Simulation summary

Cs3K2AgSb2 (R-3m), -3.6% biaxial strain in the (10-10) plane, other dimensions held by DFT-HSE06 → mean electron mass 0.20 electron masses
Sr6N3HI2 (P-3m1) by r²SCAN+rVV10 → mean electron mass 0.76 electron masses
BaSrCu2O4 (Amm2) by DFT-r2SCAN → mean electron mass 2.70 electron masses
C5H7ClNO4PZn (P2_1/c) by r²SCAN+rVV10 → mean electron mass 29.00 electron masses
ScGa7N8 (Cm) by DFT-r2SCAN → mean electron mass 0.21 electron masses
Ag2HgGeS4 (I-42m) by HSE12 → mean electron mass 0.17 electron masses
La2TaNbO8 (C2) by DFT-PBEsol (remark: doubtful) → mean electron mass 2.32 electron masses
Li4Tl2Al2Se5S3 (P1) by DFT-r2SCAN → mean electron mass 0.40 electron masses
In2Te2ClBr (Cm) by DFT (LDA) → mean electron mass 0.36 electron masses
TlCrRuO6 (P312) by DFT-r2SCAN → mean electron mass 2.80 electron masses
Sr2GeAsN (P21/m) by DFT-r2SCAN → mean electron mass 0.28 electron masses
AgAuAl2O4 (P-6m2) by DFT-PBEsol → mean electron mass 0.53 electron masses
Al5NP4 (I-4) by MGGAC (remark: doubtful) → mean electron mass 0.32 electron masses
vanadium sesquioxide (V2O3) (P1) by r²SCAN+U → mean electron mass 20.00 electron masses
Na3InCl6 (P-31c) by r²SCAN+rVV10 → mean electron mass 0.82 electron masses
C6H5N3O2 (P2_12_12_1) by r²SCAN+rVV10 → mean electron mass 6.90 electron masses